{"formula": "orthorhombic ordered CdS0.4Te0.6", "sg": "Imm2", "xc": "r2SCAN", "unit-cell volume [Å³]": 617.8, "number of atoms in the cell": 20, "volume per atom [Å³]": 30.89}
{"formula": "cubic Ti2FeNi", "sg": "Fm-3m", "xc": "r2SCAN", "unit-cell volume (16 atoms) [Å³]": 213.6}